When AcH2I [P-3m1] is calculated with r2SCAN+rVV10, the calculated least direct gap is 3.64 eV and the calculated band gap with spin-orbit coupling is 3.03 eV. When Li4Ni3Mn(PO4)4 [#6] is calculated with HSE06, the sizes of the largest moments within atomic spheres (Mn) is 4.22 μB and the sizes of the largest moments within atomic spheres (Ni) is 1.74 μB. We ran PBEsol on CMn2 [P-3m1] (on the lattice of CV2) and found that its lowest optical phonon at the zone centre (negative if imaginary) is 165.2 cm⁻¹. When the (011) face of CuIrSiS4 [#74] (terminated by half a layer of Ir, with Cu beneath) is calculated with r2SCAN, the surface energy is 1.15 J/m². We ran r2SCAN+rVV10 on Ni2SbTe2 [#194] and found that its net magnetic moment is 0.00 μB per atom. We ran r2SCAN+rVV10 on Ru(0001) on top of HfSiO4(100) (remark: this method failed a lab check: a work of adhesion's change between two substrates) and found that its work of separation is 1.26 J/m², its work of adhesion (at most twice the metal's surface energy) is 1.26 J/m² and its contact angle is 128 degrees. When PbGe2Br6 [#12] is calculated with r2SCAN+rVV10 shifted to the HSE06 gap, the refractive index at long wavelengths is 2.33, the electronic permittivity is 5.44, the refractive index at 589 nm is 2.47, the birefringence at long wavelengths is 0.085, the birefringence at 589 nm is 0.102 and the Abbe number is 13. We ran r2SCAN on Ag12ZnAl3 [#123] and found that its resistivity times mean free path along worst axis is 11.1 ×10⁻¹⁶ Ω m². We ran r2SCAN+rVV10 on Sr2NiIrGe2 [#72] and found that its mean Bader charge (Sr) is 1.20 e, its mean Bader charge (Ni) is -0.19 e, its mean Bader charge (Ir) is -0.95 e and its mean Bader charge (Ge) is -0.63 e. We ran HSE06 on Cd6SnSe4S4 [#111] and found that its calculated band gap is 1.85 eV. When NaAsTeO5 [P-1] is calculated with HSE06, the calculated least direct gap is 4.65 eV, the calculated band gap with spin-orbit coupling is 4.59 eV and the calculated least direct gap with spin-orbit coupling is 4.62 eV. When Sr2ZnPtO6 [#12] is calculated with r2SCAN, the electrons per atom (filled shells, Zn 3d) is 9.9, the band centre from the Fermi level (filled shells, Zn 3d) is -4.87 eV, the electrons per atom (filled shells, Pt 5d) is 7.1, the band centre from the Fermi level (filled shells, Pt 5d) is -5.19 eV, the electrons per atom (filled shells, O 2p) is 5.1 and the band centre from the Fermi level (filled shells, O 2p) is -2.58 eV. When Sr2Bi2O7 [#12] is calculated with sX-LDA, the calculated smallest direct gap is 2.872 eV. We ran r2SCAN on Pt2MnAl [#123] and found that its permittivity at 633 nm (ε1) is -1.2 and its permittivity at 633 nm (ε2) is 23. We ran r2SCAN on SrCuSbS3 [Pbam] and found that its mean Bader charge (Sr) is 1.56 e, its mean Bader charge (Cu) is 0.47 e, its mean Bader charge (Sb) is 1.16 e and its mean Bader charge (S) is -1.07 e. When the (211) face of NaDyTi2O6 [#44] is calculated with r2SCAN+U, the surface energy is 1.22 J/m². We ran HISS on the point defect Fe_Ga (site 4 of 6) in Ga6N3As2Sb [#8] (1 out of 18) and found that its net spin moment of the cell is 4 μB and its largest spin moment on one atom is 3.368 μB. When Pb4STe3 [#12] (+0.75% strain applied along the [010] axis) is calculated with MACE-MPA-0 (machine-learned potential), the energy relative to the unstrained cell is 0.248 meV/atom and the uniaxial stress, positive in tension is 0.320 GPa. When AgCuS4 [#13] is calculated with r2SCAN, the states at the Fermi level per eV per atom of its element (Ag 4d) is 0.018, the states at the Fermi level per eV per atom of its element (Cu 3d) is 0.042 and the states at the Fermi level per eV per atom of its element (S 3p) is 0.050. When free holes in KCd4As3 [#166] is calculated with r2SCAN with spin–orbit coupling (remark: The undoped crystal's own electrons and holes change the coefficient by 10 μV/K or more up to 10¹⁹ per cm³ at 300 K, up to 10²⁰ at 600 K and up to 10²⁰ at 900 K, and the second set's often at heavier doping and lower temperature too. Those values, of which some even have their sign reversed, hang on the gap, and on giving electrons and holes the same relaxation time. r2SCAN usually makes a gap too narrow), the Seebeck coefficient at 600 K (doping 1e+18 per cm³) is -82 μV/K, the Seebeck coefficient at 600 K (doping 1e+19 per cm³) is -54 μV/K, the Seebeck coefficient at 600 K (doping 1e+20 per cm³) is 123 μV/K and the Seebeck coefficient at 600 K (doping 1e+21 per cm³) is 62 μV/K. When the point defect Al_Zn in chalcopyrite ZnSiP2 (at the chemical potential limit most favorable to the defect) is calculated with r2SCAN with HSE06 band edges, the formation energy with Fermi level in mid gap is 0.02 eV. When K3Tl3SnBr8 [#166] is calculated with r2SCAN+rVV10, the energy above hull is 36 meV/atom, the cohesive energy is 2.99 eV/atom, the density is 4.39 g/cm³ and the formation energy with spin-orbit coupling is -1.273 eV/atom. We ran r2SCAN on NiAg2Zn3 [#65] and found that its wavelength (dip in reflectance) is 530 nm and its reflectance (dip in reflectance) is 49 %. When InSc [P4/mmm] is calculated with SCAN, the resistivity times mean free path, ρλ (along c) is 14.14 10⁻¹⁶ Ω m².